First-principles data

We ran DFT (r2SCAN) on the point defect Hf_i⁰ in Ga2Hf5C3 (P-1) (supercell size: 30 atoms) and found that its average DOS within approximately ±0.4 eV of the Fermi level is 0.238 states/eV per atom.
When Cr3Hf2Si (P63/mmc) is calculated with HSE12s, the average DOS within approximately ±0.4 eV of the Fermi level is 0.654 states/eV per atom.